Computed values

MgIn<sub>2</sub>Se<sub>3</sub>S (P1, #1); DFT (PBEsol); conventional cell volume (7 atoms): 189.7 Å³
Hg<sub>2</sub>SeTe (R3m, #160); PET-OMat-S+D3(BJ) (machine-learned potential); cell volume (hexagonal axes): 388.2 Å³; number of atoms in the cell: 12
Sn2AsSe (R-3m); r2SCAN meta-GGA; volume of the conventional unit cell (hexagonal axes): 302.9 Å³; number of atoms in the cell: 12
ZnZrN<sub>2</sub> (R-3m, #166); r2SCAN+D4; volume of the unit cell (hexagonal axes, Z = 6): 281.5 Å³; volume per atom: 11.73 Å³
LaRhPtSi<sub>2</sub> (P4/nmm, #129); HSE03; unit cell volume: 177.1 Å³; number of atoms in the cell: 10
Pd4Mg3Al (I4/mmm); PET-OMat-S (machine-learned potential); volume of the unit cell (Z = 2): 251.3 Å³
BaSn<sub>2</sub>O<sub>3</sub> (C2/c, #15); DFT (PBEsol); unit cell volume (Z = 4): 486.9 Å³; volume per atom: 20.29 Å³
ZrSn2Se4 (C2/m); r2SCAN+rVV10; unit-cell volume (14 atoms): 431.3 Å³
MgZnSe2 (P-4m2); DFT (PBEsol); cell volume: 96.95 Å³; number of atoms in the cell: 4
CsGeIBr<sub>2</sub> (P4/mmm, #123); r2SCAN+rVV10; volume of the unit cell: 178.2 Å³; number of atoms in the cell: 5
AlZrC<sub>2</sub> (R-3m, #166); PET-OMat-S (machine-learned potential); volume of the unit cell (hexagonal axes, Z = 3): 138.1 Å³; volume per atom: 11.51 Å³
Zr<sub>2</sub>PtNiGe<sub>2</sub> (P-4m2, #115); DFT (PBEsol); volume of the conventional unit cell: 107.2 Å³; number of atoms in the cell: 6
CuSe (F-43m); PET-MAD-S 1.6 (machine-learned potential); unit cell volume (8 atoms): 160.3 Å³
In<sub>4</sub>Te<sub>3</sub>S (P6<sub>3</sub>mc, #186); r2SCAN+rVV10; cell volume: 533.1 Å³; number of atoms in the cell: 16
Sc<sub>2</sub>BiSe (P6<sub>3</sub>/mmc, #194); r2SCAN meta-GGA; volume of the unit cell (8 atoms): 192.0 Å³
Na<sub>3</sub>Co<sub>3</sub>TeO<sub>8</sub> (C2/m, #12); PBE+U; unit-cell volume (Z = 2): 365.7 Å³